Simulation summary

Q: What does r2SCAN+rVV10 give for MoO5V (#31)?
A: The net spin moment is 0.00 μB/atom.

Task: estimate the r2SCANh result for tetragonal CsO2.
Answer: site-resolved spin magnetic moment of O 0.31 μ_B

Task: estimate the r2SCAN+U result for MgV4O5 (C2/m).
Answer: largest site-resolved magnetic moment 2.18 μ_B, net magnetization 0.00 T and energy of the lowest non-ferromagnetic order relative to the ferromagnetic state -300 meV per magnetic atom

Q: What does HSE06 give for Y on Ti's site next to interstitial H in anatase TiO2 (I41/amd)?
A: The transition level ε(+1/0) measured from the VBM is 0.86 eV and the transition level ε(+1/0) measured down from the CBM is 2.79 eV.

Task: estimate the PBEsol result for O2TeY2 (#139) ((110) plane strained biaxially by +0.8%).
Answer: wavenumber of the lowest-lying optical phonon at the Brillouin zone centre (negative if imaginary) 64.54 1/cm

Task: estimate the HSE06 result for AlCrGeO6 (#102).
Answer: size of the largest magnetic moment inside any chromium atomic sphere 1.13 μ_B

Task: estimate the r²SCAN result for AgSc3 (#71).
Answer: elastic tensor component C11 113 GPa, elastic tensor component C12 47.6 GPa, elastic tensor component C13 55.6 GPa, elastic tensor component C22 117 GPa, elastic tensor component C23 17.8 GPa and elastic tensor component C33 127 GPa

Q: What does r2SCAN+D4 give for GeSiTe3 (#148)?
A: The ΔE_f is -0.07 eV per atom.

Task: estimate the r²SCAN result for B11 TiAg (P4/nmm) (at 300 K).
Answer: third-order anharmonic force in classically sampled thermal configurations as a percent of the harmonic force 16, four-phonon share of heat-carrying phonon scattering in per cent 14 and wave-like tunneling share of κ_L in percent 1

Q: What does r²SCAN give for F4LiOV (#14)?
A: The computed smallest direct band-gap energy E_g,dir is 3.73 eV.

Q: What does r2SCAN+rVV10 give for amorphous Ti-Nb-Hf-O (cation ratio Ti:Nb:Hf = 60:26:14) (remark: a learned potential made the glass; this method failed its lab check; its conductivities tend to be low)?
A: The Allen–Feldman (AF) thermal conductivity at room temperature is 0.979 W/(m K) and the thermal diffusivity (300 K) is 0.390 mm²/s.

Task: estimate the r²SCAN result for the (001) surface of CoPSe (#61) (outermost layer Se, subsurface Co).
Answer: outward displacement of the outermost Se atoms relative to the slab centre -0.05 Å

Q: What does r²SCAN give for BaIn2Rh (#63)?
A: The real part ε_1 of the complex permittivity for 633 nm light is -3.0 and the optical dielectric constant (imaginary part, 633 nm) is 14.

Q: What does r2SCAN+rVV10 give for NaCl-type HgPo?
A: The ΔE_f is 0.01 eV per atom.

Q: What does r²SCAN give for HfIn2Nb (#123)?
A: The principal component of the electric field gradient at the hafnium site is 17.9 ×10²¹ V/m², the asymmetry parameter η of the Hf EFG tensor is 0.00, the magnitude of C_Q(Hf) is 1462 MHz, the highest NQR transition frequency for Hf is 313 MHz, the principal component of the electric field gradient at the niobium site is 5.48 ×10²¹ V/m² and the asymmetry parameter η of the Nb EFG tensor is 0.00.

Q: What does r2SCAN+U give for a randomly mixed alloy of Y0.5La0.5CoO3 (#62)?
A: The cell volume per atom is 11.6 A^3/atom.

Q: What does AM05 give for ZnNi2Ga (Fm-3m)?
A: The wavenumber of the lowest-lying optical phonon at the Brillouin zone centre (negative if imaginary) is 174.2 1/cm.

Task: estimate the r2SCAN+U result for F2FeO8P2V (#2) (at 600 kelvin).
Answer: lattice thermal conductivity along the a axis 3.8 W/(m K), κ_L along b 3.0 W/(m K) and c-axis lattice thermal conductivity 3.7 W/(m K)

Q: What does r²SCAN give for the (130) surface of AsBiCd2O6 (#36) (outermost layer CdO, subsurface O, from the bulk band edges)?
A: The conduction band minimum below the vacuum level is 3.47 eV.

Task: estimate the r2SCAN with hybrid band edges result for amorphous Pr0.5Si0.5O1.07N0.46 on GaN (remark: a learned potential made the glass; this method failed a lab check: barrier for electrons; 4f levels left out).
Answer: CBO (barrier for electrons) 1.911 eV

Q: What does r2SCAN+rVV10 give for C10H14GeN6O4 (#15)?
A: The principal component of the electric field gradient at the germanium site is 3.97 ×10²¹ V/m², the asymmetry parameter η of the Ge EFG tensor is 0.50, the magnitude of C_Q(Ge) is 18.8 MHz and the highest NQR transition frequency for Ge is 3.07 MHz.

Q: What does r2SCAN+rVV10 with HSE06 band edges give for a substitutional C impurity at the Sb site (CSb) in GaK6Na3Sb4 (#194) (6h position, fractional coordinates 0.48, 0.96, 0.25, optimal growth conditions for forming this defect)?
A: The midgap formation energy is 4.03 eV.

Task: estimate the r2SCAN+rVV10 result for C11H15NO (P-1).
Answer: principal component of the electric field gradient at the oxygen site -14.5 ×10²¹ V/m², asymmetry parameter η of the O EFG tensor 0.38, magnitude of C_Q(O) 9.00 MHz, highest NQR transition frequency for O 2.63 MHz, principal component of the electric field gradient at the nitrogen site -7.22 ×10²¹ V/m² and asymmetry parameter η of the N EFG tensor 0.39

Q: What does r2SCAN+rVV10 give for BiBr2GdO2 (#99)?
A: The m* of holes parallel to the (001) plane is 1.2 m₀ and the c-axis hole effective mass is 7.7 m₀.

Task: estimate the r²SCAN result for SiGe7 (I-42m).
Answer: wavenumber of the lowest-lying optical phonon at the Brillouin zone centre (negative if imaginary) 87.87 1/cm

Q: What does PET-OMat-S (machine-learned potential) give for Ge2Pb3SSe4 (#160) (remark: without LO-TO splitting)?
A: The highest-frequency Γ mode without LO–TO splitting is 213 1/cm.

Task: estimate the r2SCAN+SOC result for electrons in Pt2CuAl (P4/mmm) (remark: The undoped crystal's own electrons and holes change the coefficient by 10 μV/K or more up to 10²¹ per cm³ at 300 K, up to 10²¹ at 600 K and up to 10²¹ at 900 K, and the second set's often at heavier doping and lower temperature too. Those values, of which some even have their sign reversed, hang on the overlap, and on giving electrons and holes the same relaxation time).
Answer: Seebeck coefficient (1e+18 cm⁻³ doping, 900 K) 13 μV/K, Seebeck coefficient (1e+19 cm⁻³ doping, 900 K) 13 μV/K, Seebeck coefficient (1e+20 cm⁻³ doping, 900 K) 13 μV/K and Seebeck coefficient (1e+21 cm⁻³ doping, 900 K) 11 μV/K

Q: What does r2SCAN+rVV10 give for an Au (111)/BaSiN2 (010) stack?
A: The shortest interatomic distance across the interface is 3.31 Å and the interface dipole potential step ΔV is 3.38 eV.

Task: estimate the r2SCAN+rVV10 result for the (0001) surface of BaMg2Sb2 (#164) (outermost layer half a layer of Ba, subsurface Sb) (remark: The ionisation energy lies outside the usual range, so it may be wrong).
Answer: outward displacement of the outermost Ba atoms relative to the slab centre -0.46 Å

Task: estimate the HSE06 result for SrV2MoO8 (C2/m) (-1.5% biaxial strain in the (010) plane).
Answer: net spin moment 0.17 μB/atom

Task: estimate the r2SCAN+rVV10 result for the (31-1) surface of Ag8Cd4Ge3NbSe4Te12 (#8).
Answer: surface energy per unit area 0.42 J/m^2

Q: What does r²SCAN give for La4Rh3Si (#25)?
A: The imaginary dielectric function ε_2 (interband only) at 3 eV is 15 and the imaginary dielectric function ε_2 (interband only) at 5 eV is 7.0.